First-principles data

intermetallic CaPdPb in Pnma, orthorhombic by r2SCAN => imaginary dielectric function ε2 (interband only) at 0.5 eV 67, imaginary dielectric function ε2 (interband only) at 0.75 eV 44, imaginary dielectric function ε2 (interband only) at 1 eV 24, imaginary dielectric function ε2 (interband only) at 1.25 eV 23, imaginary dielectric function ε2 (interband only) at 1.5 eV 18, imaginary dielectric function ε2 (interband only) at 2 eV 11